Computed values

Crystal  Space group  Method  Result
trigonal Fe2PdPt  P3m1  PBEsol  volume of the conventional unit cell (Z = 1) 53.79 Å³
ThCr2Si2-type LaCo2Si2  I4/mmm  r²SCAN  unit cell volume 162.3 Å³; number of atoms in the cell 10
LiSiON  Pca21  r²SCAN  conventional cell volume 156.3 Å³; number of formula units Z 4; volume per atom 9.770 Å³
YScN2  P4/mmm  SevenNet-0+D3(BJ) (machine-learned potential)  unit cell volume 52.01 Å³; number of atoms in the cell 4
tetragonal CaAl2Te4  I422  HSE06  volume of the conventional unit cell (Z = 2) 443.2 Å³
cubic WNiAl2  Fm-3m  PBEsol  cell volume (Z = 4) 216.4 Å³
Li2Ti2Ir2GaSi  P-4m2  r²SCAN  unit cell volume (Z = 1) 108.6 Å³
stannite Cu2CdSnSe4  I-42m  PBEsol  unit cell volume (16 atoms) 383.5 Å³
triclinic Mg3V4(PO4)6  P-1  r²SCAN+U  conventional cell volume 407.0 Å³; number of atoms in the cell 37
orthorhombic Ta6Nb5Rh  Immm  r²SCAN  unit cell volume (Z = 2) 421.4 Å³
NaLaSn  P63/mmc  r²SCANh  cell volume V (Z = 2) 183.2 Å³; volume per atom 30.54 Å³
Ca2Ni3O8  C2/m  HSE06  unit-cell volume (26 atoms) 284.8 Å³
half-Heusler HfIrBi  F-43m  r²SCAN  unit cell volume (Z = 4) 264.2 Å³
triclinic Zn2Si2P2SbAs  P1  PBEsol  unit cell volume (8 atoms) 169.5 Å³
rhombohedral Mg4Pd3Au  R-3m  HSE06  unit cell volume (hexagonal axes, Z = 3) 391.9 Å³
trigonal Ga4N2PAs  P3m1  PBE  volume of the unit cell 133.5 Å³; number of formula units Z 1
CeY2UO8  Pmmm  r²SCAN  conventional cell volume (12 atoms) 152.5 Å³; volume per atom 12.71 Å³
orthorhombic MoPt2Si3  Pmc21  r²SCAN  cell volume V 176.8 Å³; number of atoms in the cell 12
tetragonal CuGeP2  I-42d  PBEsol  cell volume 293.8 Å³; number of atoms in the cell 16
hexagonal B2NSb  P-6m2  r²SCAN+rVV10  unit-cell volume (Z = 1) 62.46 Å³
trigonal Ni2CuIn2  P-3m1  MACE-MPA-0 (machine-learned potential)  cell volume V (5 atoms) 82.04 Å³
AlSb  F-43m  PBE  cell volume V (Z = 4) 240.8 Å³; volume per atom 30.10 Å³
tetragonal PbAg2Se2  I4/mmm  PET-OMat-S (machine-learned potential)  unit-cell volume 237.2 Å³; number of formula units Z 2; volume per atom 23.72 Å³
Ba3Nb2Tc2O12  Amm2  r²SCAN  unit cell volume 520.6 Å³; number of atoms in the cell 38
MgBeTe2  Pna21  r²SCAN  unit cell volume 445.0 Å³; number of atoms in the cell 16
orthorhombic La2CuO4 (lanthanum cuprate)  Cmce  r²SCAN  unit-cell volume 383.6 Å³; number of atoms in the cell 28
Mn3Fe3Ge2  P-6m2  PBEsol  unit cell volume (8 atoms) 91.30 Å³
MgZn2N2  P-3m1  WC  unit cell volume (5 atoms) 54.50 Å³
YBO3  Cmcm  r²SCAN  unit cell volume 244.8 Å³; number of atoms in the cell 20
CaMg2Pt  Cmcm  r²SCAN  unit cell volume 362.5 Å³; number of formula units Z 4; volume per atom 22.66 Å³
monoclinic MgZn3O4  Cm  LDA  unit-cell volume 183.0 Å³; number of formula units Z 2
orthorhombic Nb2VCu2  Fmmm  HSE06  conventional cell volume (Z = 4) 292.2 Å³